1. KBaYB6O12 (R3, no. 146): r2SCAN shifted to the HSE06 gap static index of refraction (electronic only) 1.62, optical permittivity ε_opt 2.63, refractive index at 589 nm 1.63, zero-frequency electronic birefringence Δn(0) 0.078, optical anisotropy Δn (589 nm) 0.080, V-number 70
2. (NixFe1−x)2B (x = 0.75) (I4/mcm, no. 140), substitutionally disordered alloy: r2SCAN alloy mixing energy E_mix 33.6 meV/atom, interaction parameter Ω 0.269 eV per shared site, net spin magnetization 0.49 μB per atom, crystal density 8.04 g/cm³, relative volume deviation from Vegard's law 0.6 %